First-principles data

NbZrS4 (P2/m, monoclinic) by r²SCAN+rVV10 => energy above hull 72 meV/atom, cohesive energy 5.62 eV/atom, states at Fermi level 0.39 per eV per atom, unenhanced Sommerfeld coefficient 5.52 mJ/(mol K²), density 4.02 g/cm³